Simulation summary

Zr<sub>5</sub>Hf [P6/mmm, #191], Hf and Zr on each other's sites, charge: 0 by r2SCAN meta-GGA => energy cost of swapping two nearby atoms 0.01 eV
MnSiO3 [P21/c], Mn and Si on each other's sites, charge: 0 by r2SCAN+U => energy cost of swapping two nearby atoms 2.28 eV
GaCaN [P4/nmm, #129], Ca and Ga on each other's sites, charge: 0 by r2SCAN meta-GGA => energy cost of swapping two nearby atoms 2.94 eV